Simulation summary

We ran r²SCAN+U+rVV10 on NaNi3O6 (space group Pmm2, No. 25) (remark: the magnetic order is undecided) and found that its magnetic moment is 0.00 μB per atom.

We ran DFT-r2SCAN on ScMnCu4 (space group F-43m, No. 216) and found that its magnetic moment is 0.74 μB per atom.

We ran r²SCAN+rVV10 on IrO(NO3)2 (space group P1, No. 1) and found that its magnetic moment is 0.05 μB per atom.

When LaCoGe3 (space group I4mm, No. 107) is calculated with rev-vdW-DF2, the magnetic moment is 0.00 μB per atom.

When ZrVAs2 (space group P63mc, No. 186) is calculated with DFT-r2SCAN (remark: not the ground state), the magnetic moment is 0.57 μB per atom.

When Sr2NiF6 (space group P-3m1, No. 164) is calculated with mBJ, the magnetic moment is 0.22 μB per atom.

We ran DFT-r2SCAN on K3RuO3 (space group Cmcm, No. 63) and found that its magnetic moment is 0.00 μB per atom.

We ran DFT-r2SCAN on Ir5Bi (space group C2/m) and found that its magnetic moment is 0.00 μB per atom.